Calculated properties

We ran OFR2 on Zr6RhGa in F4_132 and found that its spontaneous magnetization is 0.00 T and its Fermi-level spin polarization magnitude is 0.00 %.